With DFT-r2SCAN, we obtain for TcLi2O3 (space group C2/c, No. 15) a NN Tc–O separation of 1.99 Å and a NN Li–O separation of 2.01 Å.